Calculated properties

BN/BiClTe van der Waals heterostructure
functional: HSE06 with r2SCAN's spin-orbit shift
calculated band gap of BiClTe: 1.54 eV
calculated band gap of BN: 5.65 eV

WTeS/MoSeS van der Waals heterostructure
functional: HSE06 with r2SCAN's spin-orbit shift
calculated band gap of MoSeS: 1.94 eV
calculated band gap of WTeS: 1.65 eV

Mo0.25W0.75S2 on WSe2
functional: HSE06 with r2SCAN's spin-orbit shift
calculated band gap of WSe₂: 1.72 eV
calculated band gap of Mo₀.₂₅W₀.₇₅S₂: 2.05 eV

HfSeS/WSe₂ van der Waals heterostructure
functional: HSE06 with r2SCAN's spin-orbit shift
calculated band gap of WSe₂: 1.720 eV
calculated band gap of HfSeS: 1.411 eV

SrFI on ZrSe2
functional: HSE06 with r2SCAN's spin-orbit shift
calculated band gap of ZrSe₂: 1.08 eV
calculated band gap of SrFI: 5.42 eV